Mn<sub>5</sub>GaN<sub>2</sub> (#65) | r²SCAN | volume of the unit cell: 191.2 Å³ | number of atoms in the cell: 16 | volume per atom: 11.95 Å³
Rb<sub>2</sub>Mg<sub>3</sub>SiAs<sub>4</sub> (#21) | r²SCAN | volume of the unit cell (Z = 2): 543.1 Å³
Sc<sub>3</sub>GaAl<sub>2</sub>N<sub>6</sub> (#164) | PBEsol | volume of the unit cell: 119.3 Å³ | number of formula units Z: 1
SrCrNiP2 (I-4m2) | PBEsol | volume of the unit cell: 166.5 Å³ | number of formula units Z: 2 | volume per atom: 16.65 Å³
CdZn<sub>4</sub>Se<sub>5</sub> (#119) | HSEsol | volume of the unit cell: 468.0 Å³ | number of formula units Z: 2
AlRh (#12) | PET-MAD-S 1.6 (machine-learned potential) | volume of the unit cell: 109.5 Å³ | number of atoms in the cell: 8 | volume per atom: 13.69 Å³
BaAl<sub>2</sub>PbO<sub>6</sub> (#121) | PBEsol | volume of the unit cell (20 atoms): 224.0 Å³ | volume per atom: 11.20 Å³
Na<sub>2</sub>IrF<sub>6</sub> (#162) | SevenNet-0 (machine-learned potential) | volume of the unit cell (Z = 1): 125.9 Å³
Cs<sub>2</sub>Ag<sub>2</sub>ZrTe<sub>4</sub> (#21) | r2SCAN+rVV10 | volume of the unit cell (Z = 2): 651.4 Å³
FrAg<sub>3</sub>S<sub>2</sub> (#164) | PBEsol | volume of the unit cell: 185.6 Å³ | number of atoms in the cell: 6
InCu<sub>3</sub>O<sub>2</sub> (#67) | PBEsol | volume of the unit cell: 356.9 Å³ | number of formula units Z: 4
YScInN<sub>3</sub> (#44) | PBEsol | volume of the unit cell: 152.7 Å³ | number of atoms in the cell: 12
wurtzite AlN (#186) | MEAM (force field) | volume of the unit cell: 41.76 Å³ | number of formula units Z: 2
ZnInON (#29) | r²SCAN | volume of the unit cell: 218.9 Å³ | number of atoms in the cell: 16
Ta<sub>10</sub>Se<sub>5</sub>S<sub>14</sub> (#146) | r2SCAN+rVV10 | volume of the unit cell (hexagonal axes): 3412 Å³ | number of formula units Z: 6
PbTeO3 (P21/m) | r2SCAN+rVV10 | volume of the unit cell (Z = 2): 168.2 Å³
In<sub>3</sub>Ga<sub>3</sub>TeSe<sub>5</sub>Cl<sub>6</sub> (#2) | HSE06 | volume of the unit cell: 1107 Å³ | number of atoms in the cell: 36 | volume per atom: 30.75 Å³
Heusler Co<sub>2</sub>MnSi (#225) | r²SCAN | volume of the unit cell: 174.1 Å³ | number of atoms in the cell: 16
V<sub>5</sub>InB<sub>2</sub> (#71) | PBEsol | volume of the unit cell (16 atoms): 201.0 Å³ | volume per atom: 12.56 Å³
Ba<sub>2</sub>Mn<sub>3</sub>F<sub>10</sub> (#12) | PBE+U | volume of the unit cell: 916.2 Å³ | number of atoms in the cell: 60
NdVO4 (I41/amd) | vdW-DF2 | volume of the unit cell (24 atoms): 370.8 Å³
ZrRuSi (Pnma) | SevenNet-0 (machine-learned potential) | volume of the unit cell: 196.5 Å³ | number of formula units Z: 4 | volume per atom: 16.38 Å³
ZnAl2SiN4 (Cmc21) | r²SCAN | volume of the unit cell (128 atoms): 1325 Å³
C<sub>12</sub>O<sub>12</sub>Ru<sub>4</sub>S<sub>4</sub> (#217) | rVV10 | volume of the unit cell (64 atoms): 1022 Å³ | volume per atom: 15.97 Å³
Sc<sub>3</sub>NiPd<sub>2</sub>Ga<sub>3</sub> (#189) | r²SCAN | volume of the unit cell: 148.9 Å³ | number of atoms in the cell: 9
SrLaAgSe<sub>3</sub> (#12) | PET-OMAD-S (machine-learned potential) | volume of the unit cell: 654.2 Å³ | number of atoms in the cell: 24
KC<sub>9</sub> (#166) | r2SCAN+rVV10 | volume of the unit cell (hexagonal axes): 747.0 Å³ | number of formula units Z: 6
YMnCuP2 (I-4m2) | PBEsol (remark: not the ground state) | volume of the unit cell (Z = 2): 143.4 Å³
LaGaF<sub>6</sub> (#225) | BLYP | volume of the unit cell: 633.4 Å³ | number of formula units Z: 4
RhPdNi2Ge2 (P4mm) | PBEsol | volume of the unit cell (6 atoms): 77.94 Å³
Ga<sub>2</sub>AlN<sub>3</sub> (#8) | AM05 | volume of the unit cell: 268.0 Å³ | number of formula units Z: 4
PbCd<sub>3</sub>Se<sub>4</sub> (#8) | LDA | volume of the unit cell: 438.6 Å³ | number of formula units Z: 2